At the r²SCAN level, NbVPd2 (P4/mmm) shows an electronic density of states at the Fermi level N(E_F) of 1.03 per eV per atom.

According to PBEsol, BaZrAs2O8 (C2/m) (remark: without LO-TO splitting) has a top zone-centre optical mode of 927 cm-1.

According to r2SCAN+rVV10, C11H13NO3 (P-1) has a m_e* of 3.50 mₑ.

According to HSE06, Ag2GeSbSe4 (Pmn21) has a bandgap calculated with spin–orbit coupling (SOC) of 0.00 eV.

According to r²SCAN, Ca2Ni3GaGe4 (P-4m2) has a ΔE_f of -0.5 eV atom⁻¹.

At the r2SCAN with HSE06 band edges level, Bi vacancy in DyNiBi (F-43m) (in the growth that favours it most) shows a formation energy ΔE_f with the Fermi level at the center of the bandgap of 3.60 eV.

At the r²SCAN level, ZnH4C4O4 (C2) shows an elastic constant C46 of 1.1 GPa.

At the Boltzmann equation in r2SCAN level, AlAsO4 (Cmmm) (temperature: 300) shows a direction-averaged lattice contribution to the thermal conductivity at 300 K from Boltzmann transport theory at the r2SCAN level of 48.97 W/m-K, a lattice contribution to the thermal conductivity along the least conducting axis at 300 K, calculated by solving the BTE with the r²SCAN functional of 25.65 W/m-K, a lattice thermal conductivity anisotropy ratio κ_max/κ_min at 300 K (BTE, r2SCAN) of 2.70, a mean phonon Γ/ω at 300 K (r2SCAN BTE) of 0.78 % and a wave-like tunneling fraction of the lattice thermal conductivity at 300 K from the Boltzmann transport equation with r2SCAN of 0.70 %.